Computed values

W3TiV2C6 (space group P3m1); PET-OMAD-S (machine-learned potential); softest optical mode frequency at q = 0 (negative if unstable) 57.07 cm^-1